Simulation summary

MgAl2Te4 in I-4 | r²SCAN+rVV10 | unit-cell volume: 451.1 Å³ | number of formula units Z: 2 | volume per atom: 32.22 Å³
ZnInPS in R3m | DFT-r2SCAN | unit-cell volume (hexagonal axes): 275.2 Å³ | number of formula units Z: 3 | volume per atom: 22.93 Å³
CsNa4Cl5 in Immm | DFT (LDA) | unit-cell volume: 491.9 Å³ | number of formula units Z: 2
HfTiV₂O₈ in Immm | DFT-PBEsol | unit-cell volume: 252.9 Å³ | number of formula units Z: 2
In₂B in C2 | DFT-PBEsol | unit-cell volume: 2795 Å³ | number of atoms in the cell: 144
cubic double perovskite Ba₂ScTaO₆ | DFT (LDA) | unit-cell volume (40 atoms): 534.1 Å³
Fe₃Pt₂Ni in C2/m | DFT-PBEsol | unit-cell volume: 152.5 Å³ | number of formula units Z: 2
Cd₂In₃ScO₈ in R-3m | DFT-PBEsol | unit-cell volume (hexagonal axes, 42 atoms): 575.9 Å³ | volume per atom: 13.71 Å³
CaScPd2As2 in P-3m1 | PET-OMat-S (machine-learned potential) | unit-cell volume (Z = 1): 117.0 Å³ | volume per atom: 19.50 Å³
PtNi7B4 in Cmm2 | DFT-PBEsol | unit-cell volume (24 atoms): 215.5 Å³
AlGaSe₃ in Cc | SevenNet-l3i5 (machine-learned potential) | unit-cell volume: 582.1 Å³ | number of formula units Z: 4
C8H5NO4 in Pna21 | r²SCAN+rVV10 | unit-cell volume: 709.9 Å³ | number of atoms in the cell: 72
Ba₃SrPd₂Ag₆Ga₈ in Fmm2 | DFT-r2SCAN | unit-cell volume: 1812 Å³ | number of formula units Z: 4
ScAgTe₂ in P3m1 | MS-PBEl | unit-cell volume: 117.2 Å³ | number of formula units Z: 1 | volume per atom: 29.30 Å³
Ta₂NbSi in Ama2 | HSE12s | unit-cell volume (16 atoms): 264.5 Å³ | volume per atom: 16.53 Å³
Mg₂HfO₄ in C2/m | DFT-r2SCAN | unit-cell volume (14 atoms): 178.5 Å³
Y₃Mg₂Cu₃ in P6₃/mcm | DFT-r2SCAN | unit-cell volume: 340.3 Å³ | number of formula units Z: 2 | volume per atom: 21.27 Å³
Ag2MnFeF7 in Imma | PBE+U | unit-cell volume: 645.0 Å³ | number of atoms in the cell: 44
SrMgLi₂Ga₂ in P-3m1 | PET-OMat-S (machine-learned potential) | unit-cell volume: 136.1 Å³ | number of atoms in the cell: 6 | volume per atom: 22.68 Å³
ilmenite-type ZnMnO₃ | DFT-r2SCAN | unit-cell volume (hexagonal axes): 292.2 Å³ | number of atoms in the cell: 30
Hg4SiGe3S4 in Cm | DFT-PBEsol (remark: doubtful) | unit-cell volume (24 atoms): 527.0 Å³
2H-AlP | DFT (LDA) | unit-cell volume: 80.63 Å³ | number of formula units Z: 2
Sc₂AsTe in R-3m | OFR2 | unit-cell volume (hexagonal axes): 268.5 Å³ | number of formula units Z: 3 | volume per atom: 22.37 Å³
PdF4 in I41md | DFT-PBEsol | unit-cell volume (Z = 4): 252.3 Å³